DFT results

Formula & Symmetry & System & Method & Remark & Result \\
\hline
orthorhombic Li3P7 & P2_12_12_1 & Se on the P site (Se_P), 4a position with (x, y, z) = (0.03, 0.93, 0.23) & r2SCAN with HSE06 band edges & - & zero-phonon line for hole capture in charge state 0 1.46 eV; mean energy of the phonons coupled to hole capture by a centre of charge 0 25 meV; classical nonradiative hole-trapping barrier (defect charge 0 before capture) 0.16 eV \\
hexagonal Hf3PtSb2Zr3 & P-62m & under biaxial strain of +2% in the (0001) plane & HSE06 & - & computed band gap 0.00 eV \\
orthorhombic N8Si6Sr & Imm2 & - & r²SCAN & - & ratio of bulk modulus to shear modulus 1.48; longitudinal sound velocity v_L 9.41 km/s; transverse acoustic velocity 5.61 km/s; average sound velocity 6.21 km/s; characteristic Debye temperature Θ 814 K; theoretical minimum κ_L 2.2 W/m·K \\
rhombohedral As2HfSr & R-3m & - & r²SCAN & - & average interband ε₂ between 800 and 2500 nm 8.2 \\
orthorhombic CuO4PdZn & Imma & - & r²SCAN & - & vibrational contribution to the free energy at 50 K 67 meV/atom; vibrational contribution to the free energy at 100 K 66 meV/atom; vibrational contribution to the free energy at 200 K 57 meV/atom; vibrational contribution to the free energy at 298 K 42 meV/atom; vibrational contribution to the free energy at 600 K -41 meV/atom; vibrational contribution to the free energy at 1000 K -207 meV/atom \\
monoclinic Au2LaO16S4 & C2/m & calculated at 300 K & r²SCAN & - & cubic-to-harmonic force ratio in percent at classical thermal displacements 13; 100 × τ_4ph⁻¹/τ_total⁻¹ for heat-carrying modes 18; Wigner coherence term as a percentage of total κ_L 13 \\
monoclinic La2PdPt & P2_1/m & - & r²SCAN & - & average interband ε₂ between 800 and 2500 nm 18 \\
OZn & - & S on the O site neighboring Na on the Zn site (S_O–Na_Zn) & r²SCAN & a level of Na_Zn may be missing & pair binding energy for Na_Zn[−] + S_O[0] ⇌ (Na_Zn–S_O)[−] (positive if bound) -0.15 eV \\